crystal, space group, theory, remark, total spin moment [μB per formula unit]
Tm2Cd6Zn, "C2/m, #12", r²SCAN, 4f moments left out, 0.00
CeSF, "P4/nmm, #129", HSE, "doubtful: the run may have ended in a false, metastable or unconverged electronic or spin state", 1.00
Ca2AlO3Cl, "P4/nmm, #129", HSE, -, 0.00
CsBa2Cr2F11, "I4/mmm, #139", r²SCAN, -, 0.00
Fe10SnPb, C2/m, GGA-PBEsol, another spin order may be lower, 21.60
ZrVO4, "Pc, #7", DFT-LDA, another spin order may be lower, 1.00
Nb4V2Si5, "Ibam, #72", GGA-PBE, -, 0.00
CaTi2VN4, "P2/c, #13", r²SCAN, -, 0.00
YPb3, "I4/mmm, #139", r²SCAN, -, 0.00
BiSeO4, "P-1, #2", HSE06+D3, -, 0.00
MnFe3Ni12, "P4/mmm, #123", GGA-PBEsol, another spin order may be lower, 19.12
Li2GdYF8, "I-4, #82", r²SCAN, -, 7.00
Tm2S3, "R-3, #148", r²SCAN, 4f moments left out, 0.00
Na2H(BH4), "I-42d, #122", r²SCAN, -, 0.00
Fe2Co4InGa, "P4/mmm, #123", r2SCAN+rVV10, another spin order may be lower, 10.63
Y5Co2Ag, "I4/mcm, #140", r²SCAN, -, 0.10